First-principles data

TiF4 (space group No. 15); r²SCAN+rVV10; distance to the next valence band: 0.00 eV
Rb2NaSrCl5 (space group Cmc21); r²SCAN+rVV10; distance to the next valence band: 0.00 eV
Cs5Ga3Se7 (space group No. 12); r²SCAN+rVV10; distance to the next valence band: 0.06 eV
LaMoBO6 (space group No. 4); r2SCAN meta-GGA; distance to the next valence band: 0.00 eV